First-principles data

compound	symmetry	functional	result
half-Heusler LaPtBi	-	r2SCAN+rVV10	calculated density 10.96 g/cm3; E_hull (compound itself excluded from the hull) -56 meV per atom; crystal binding energy relative to isolated atoms 5.45 eV atom⁻¹; density of states at the Fermi level 0.00 per eV per atom
NaNbB₄	Cmmm	PBE	calculated density 4.12 g/cm3; E_hull (compound itself excluded from the hull) 413 meV per atom; crystal binding energy relative to isolated atoms 5.49 eV atom⁻¹; density of states at the Fermi level 0.32 per eV per atom
Lu₃Zr	I4/mmm	PBE	calculated density 9.46 g/cm3; E_hull (compound itself excluded from the hull) 70 meV per atom; crystal binding energy relative to isolated atoms 4.61 eV atom⁻¹; density of states at the Fermi level 1.44 per eV per atom
CsCl-type LaIn	-	r2SCAN	calculated density 6.80 g/cm3; crystal binding energy relative to isolated atoms 3.81 eV atom⁻¹; density of states at the Fermi level 0.42 per eV per atom